At the r²SCAN+rVV10 level, C14H23NOSi in P-1 shows an electron effective mass at 17° from [111] of 1.0 m_e, an electron effective mass at 9° from the b axis of 1.3 m_e and an electron effective mass at 23° from [10−1] of 1.7 m_e.
According to HSE06 + spin-orbit coupling, valence-band holes in RbBe2(BO3)F2 in R32 has a S (900 K, doping 1e+18 cm⁻³) of 820 μV/K, a S (900 K, doping 1e+19 cm⁻³) of 622 μV/K, a S (900 K, doping 1e+20 cm⁻³) of 424 μV/K and a S (900 K, doping 1e+21 cm⁻³) of 227 μV/K.
According to r²SCAN+rVV10, Ba6Te3SeS2 in C2/m has a C11 of 64.4 GPa, a C12 of 20.7 GPa, a C13 of 27.9 GPa, a C22 of 64.4 GPa, a C23 of 28.0 GPa and a C33 of 56.8 GPa.
According to r²SCAN, CaAl2F8 in C2/c has a bulk modulus K of 48 GPa.
At the r²SCAN with HSE06 band edges level, nitrogen replacing sulfur in Cu2Ga2Se3S in C2 (in the growth limit that most favours this defect) shows an E_f(q = 0, E_F = E_VBM) of 2.42 eV and an E_f(q = -1, E_F = E_VBM) of 2.46 eV.
At the r²SCAN+rVV10 level, Pb2Bi2S5 in P-3m1 shows a hole effective mass in the ab plane of 0.71 m_e and an effective mass of holes in the c direction of 0.83 m_e.
According to r²SCAN+rVV10, the (102) surface of AgCu2SbS4 in I-42m has a γ_surf of 0.50 J m-2.
At the r²SCAN level, Ga2AlAs3 in Imm2 shows a shear elastic modulus of 47 GPa and a Young's modulus E of 116 GPa.
At the r²SCAN level, Zr5H8 in I4/m shows a spectral width of the hyperbolic regime of 0.00 eV and an average imaginary part of the interband relative permittivity (800–2500 nm) of 27.
At the HSE06 level, Li2AlPt3Pd6 in C2/m shows a V/N of 14.4 Å³ per atom.
According to r²SCAN+rVV10, Cs3RbCd2Cl8 in P-3m1 has an electric field gradient (EFG) V_zz at rubidium nuclei of -4.62 ×10²¹ V/m², an EFG asymmetry parameter η at the Rb site of 0.00, an unsigned quadrupole coupling constant (QCC) of Rb of 14.9 MHz, a maximum rubidium nuclear quadrupole resonance (NQR) frequency of 7.45 MHz, an electric field gradient (EFG) V_zz at cadmium nuclei of -7.80 ×10²¹ V/m² and an EFG asymmetry parameter η at the Cd site of 0.00.
At the r²SCAN level, CaSbF5 in P21/c shows a valence-band hole effective mass at an angle of 2° to c of 2.1 m_e, a b-axis hole mass m_h,b of 2.5 m_e and an effective mass of holes at 2° to the bc-plane normal of 20 m_e.